## Pb3Cd2S3Se2 (Imm2)
PET-OMAD-S (machine-learned potential) results
volume of the conventional unit cell (20 atoms): 637.1 Å³
volume per atom: 31.86 Å³

## CdTm2S4 (Fd-3m)
PBE+D3 results
volume of the conventional unit cell (56 atoms): 1351 Å³
volume per atom: 24.13 Å³